compound & space group & theory & result \\
\hline
Co2 Hf1 Sc1 & #123 & PET-OMat-S (machine-learned potential) & unit cell volume 62.41 Å³; number of atoms in the cell 4 \\
wurtzite gallium nitride & #186 & GGA-PBEsol & unit cell volume 45.44 Å³; number of atoms in the cell 4 \\
In3 Ni1 & #136 & r²SCAN+rVV10 & unit cell volume (16 atoms) 331.7 Å³ \\
BaLaMn2S5 & P4/mmm & MACE-MPA-0 (machine-learned potential) & unit cell volume (Z = 1) 207.9 Å³ \\
In3 Sm2 Te6 Y1 & #12 & r²SCAN+rVV10 & unit cell volume 811.7 Å³; number of atoms in the cell 24 \\
Br2 Cs6 O1 Te1 & #146 & r²SCAN+rVV10 & unit cell volume (hexagonal axes, Z = 3) 1356 Å³; volume per atom 45.21 Å³ \\
Al2 Mo1 W1 & #99 & r²SCAN & unit cell volume (4 atoms) 61.15 Å³; volume per atom 15.29 Å³ \\
Ca1 Ge1 Zn1 & #194 & PET-MAD-S 1.6 (machine-learned potential) & unit cell volume 129.5 Å³; number of formula units Z 2; volume per atom 21.58 Å³ \\
Sc6BiAs2Se3 & C2/m & GGA-PBEsol & unit cell volume (Z = 2) 498.6 Å³ \\
SnO2 & P-3m1 & SevenNet-l3i5+D3(BJ) (machine-learned potential) & unit cell volume 39.99 Å³; number of formula units Z 1; volume per atom 13.33 Å³ \\
Ag3 La3 Sb4 & #220 & r²SCAN+rVV10 & unit cell volume 1056 Å³; number of atoms in the cell 40 \\
Ge5 N2 Sr6 & #59 & r²SCAN+rVV10 & unit cell volume 650.8 Å³; number of formula units Z 2 \\
Co1 Mn1 S2 & #26 & r²SCAN+rVV10 & unit cell volume (8 atoms) 154.9 Å³; volume per atom 19.36 Å³ \\
Ni9 Ta2 W1 & #139 & r²SCAN & unit cell volume 284.6 Å³; number of formula units Z 2; volume per atom 11.86 Å³ \\
In1 Pt1 Sr1 & #62 & r²SCAN & unit cell volume 294.1 Å³; number of atoms in the cell 12 \\
Pt2 Te13 & #11 & r²SCAN+rVV10 & unit cell volume 959.7 Å³; number of atoms in the cell 30 \\
Ir2RhAl8 & Immm & r²SCAN & unit cell volume 327.5 Å³; number of formula units Z 2 \\
Ga3Te & R-3m & GGA-PBEsol & unit cell volume (hexagonal axes) 262.0 Å³; number of formula units Z 3 \\
Hg6 S2 Se1 Te3 & #157 & LDA & unit cell volume 357.3 Å³; number of atoms in the cell 12 \\
C3 O8 Pb1 & #65 & MACE-MPA-0 (machine-learned potential) & unit cell volume 250.3 Å³; number of formula units Z 2; volume per atom 10.43 Å³ \\
CaPdNpSe3 & P21/m & r²SCAN & unit cell volume 297.8 Å³; number of formula units Z 2 \\
defect stannite zinc gallium selenide & - & PET-MAD-S 1.6 (machine-learned potential) & unit cell volume 337.4 Å³; number of formula units Z 2 \\
carlinite (thallium(I) sulfide) & - & revPBE & unit cell volume (hexagonal axes) 4289 Å³; number of atoms in the cell 81 \\
Au1 Sc1 Se2 & #166 & SevenNet-0 (machine-learned potential) & unit cell volume (hexagonal axes, Z = 3) 329.5 Å³ \\